crystal, symmetry, system, method, remark, result
4H-SiC, "P63mc, hexagonal", titanium-phosphorus pair (Ti_Si–P_Si), HSE06, shallow levels aren't counted, highest thermodynamically stable charge state 1 e; most negative stable charge state 0 e
α-quartz SiO2, "P3221, trigonal", sodium-boron pair (Na_i–B_Si), HSE06, shallow levels aren't counted, highest thermodynamically stable charge state 1 e